First-principles data

1. hexagonal NbB$_2$: SevenNet-0 (machine-learned potential) cell volume (3 atoms) 28.07 Å³
2. HfZrMoSi$_2$ (Cmmm, No. 65): PET-MAD-S 1.6 (machine-learned potential) cell volume 335.7 Å³, number of atoms in the cell 20, volume per atom 16.79 Å³
3. LiCr$_2$O$_4$ (Fd$\bar{3}$m, No. 227): DFT-PBEsol cell volume 544.9 Å³, number of atoms in the cell 56
4. NbNi$_2$ (Fd$\bar{3}$m, No. 227): DFT (LDA) cell volume 295.3 Å³, number of formula units Z 8
5. Al$_4$PSbAs$_2$ (I$\bar{4}$, No. 82): DFT-PBEsol cell volume (16 atoms) 379.3 Å³
6. HgSn$_2$ZnTe$_4$ (C2/m, No. 12): PET-MAD-S 1.6 (machine-learned potential) cell volume 462.5 Å³, number of atoms in the cell 16
7. Cd4AsP7 (P2): DFT-PBEsol cell volume 264.7 Å³, number of atoms in the cell 12
8. Cu2Sb-type MnAlGe (P4/nmm): DFT-HSE06 (remark: doubtful) cell volume 99.23 Å³, number of atoms in the cell 6, volume per atom 16.54 Å³
9. rocksalt MgSe (Fm$\bar{3}$m, No. 225): PBEsol+D4 cell volume (Z = 4) 158.6 Å³
10. BaNb2O6 (Pmma): DFT-PBEsol cell volume (18 atoms) 251.2 Å³, volume per atom 13.96 Å³
11. GaLuO$_3$ (Imm2, No. 44): r²SCAN+D3(BJ) cell volume (Z = 4) 221.3 Å³, volume per atom 11.07 Å³
12. pseudo-hollandite TlCr$_5$Se$_8$: revPBE cell volume (Z = 2) 630.3 Å³
13. HgBHS (R3m, No. 160): r²SCAN+rVV10 cell volume (hexagonal axes) 190.1 Å³, number of formula units Z 3
14. P$_2$O$_3$ (Pccn, No. 56): PET-OMAD-S+D3(BJ) (machine-learned potential) cell volume 259.6 Å³, number of atoms in the cell 20, volume per atom 12.98 Å³
15. BaLaB$_{12}$ (P4/mmm, No. 123): DFT-r2SCAN cell volume 148.7 Å³, number of atoms in the cell 14
16. D022 InPd$_3$: DFT-PBE cell volume (Z = 2) 131.8 Å³
17. Cs$_3$RbN$_6$Cl$_2$ (P4, No. 75): SCAN+rVV10 cell volume (12 atoms) 292.4 Å³
18. Mn$_5$Al$_2$Si$_3$ (P4/mmm, No. 123): DFT-r2SCAN cell volume (10 atoms) 139.9 Å³
19. La2FeGe4 (Amm2): DFT-PBEsol cell volume (Z = 2) 297.2 Å³, volume per atom 21.23 Å³
20. cubic RbMgF$_3$: DFT-PBEsol cell volume (5 atoms) 67.07 Å³
21. CaFeO2 (P-421m): r²SCAN+U cell volume (8 atoms) 102.5 Å³, volume per atom 12.81 Å³
22. YVNi4 (F-43m): DFT-PBEsol (remark: not the ground state) cell volume 318.6 Å³, number of atoms in the cell 24, volume per atom 13.28 Å³
23. K$_3$PS$_4$ (I$\bar{4}$3m, No. 217): DFT-r2SCAN cell volume (Z = 2) 440.8 Å³
24. HfZrAu2Ga2 (P-6m2): r²SCAN+rVV10 cell volume (6 atoms) 108.8 Å³, volume per atom 18.13 Å³